Simulation summary

ordered Sn0.25Ge0.75Cl2 (space group P1, triclinic) was studied in r2SCAN+rVV10, where its electrons per atom (filled shells, Sn 5s) equals 1.9, its band centre from the valence band top (filled shells, Sn 5s) equals -4.58 eV, its electrons per atom (filled shells, Sn 5p) equals 1.4, its electrons per atom (filled shells, Ge 4s) equals 1.9, its band centre from the valence band top (filled shells, Ge 4s) equals -5.65 eV and its electrons per atom (filled shells, Ge 4p) equals 1.6. Within r2SCAN+rVV10, C7H7NO3 (space group P-1, triclinic) is found to have an electrons per atom (filled shells, C 2p) of 2.6, a band centre from the valence band top (filled shells, C 2p) of -4.98 eV, an electrons per atom (filled shells, H 1s) of 0.7, a band centre from the valence band top (filled shells, H 1s) of -5.96 eV, an electrons per atom (filled shells, O 2p) of 4.5 and a band centre from the valence band top (filled shells, O 2p) of -3.59 eV. Within DFT (r2SCAN), La2H4Se (space group R-3m) is found to have an electrons per atom (filled shells, Se 4p) of 4.6 and a band centre from the valence band top (filled shells, Se 4p) of -1.79 eV. Ba8PtGa2 (space group C2/m) was studied in DFT (r2SCAN), where its electrons per atom (filled shells, Ba 5p) equals 6.0, its band centre from the Fermi level (filled shells, Ba 5p) equals -14.33 eV, its electrons per atom (filled shells, Pt 5d) equals 9.5, its band centre from the Fermi level (filled shells, Pt 5d) equals -2.60 eV, its electrons per atom (filled shells, Ga 4s) equals 1.7 and its band centre from the Fermi level (filled shells, Ga 4s) equals -5.34 eV.